{"formula": "TlH₂F", "sg": "No. 123", "xc": "DFT-PBE", "cell volume [Å³]": 68.04, "number of formula units Z": 1}
{"formula": "FeSi-type OsSi", "sg": "No. 198", "xc": "B3LYP", "unit cell volume [Å³]": 112.3, "number of formula units Z": 4, "volume per atom [Å³]": 14.04}
{"formula": "MoSiGe", "sg": "No. 153", "xc": "DFT-PBEsol", "unit cell volume [Å³]": 126.4, "number of atoms in the cell": 9}
{"formula": "SnGe₂SeTe₂", "sg": "No. 156", "xc": "DFT-r2SCAN", "unit cell volume [Å³]": 167.4, "number of formula units Z": 1, "volume per atom [Å³]": 27.89}